DFT results

Ni5IrZn4 (P4/mmm, #123) | r²SCAN | volume per atom: 11.8 Å³/atom
SrAu4Al (Cmcm, #63) | r²SCAN | volume per atom: 20.6 Å³/atom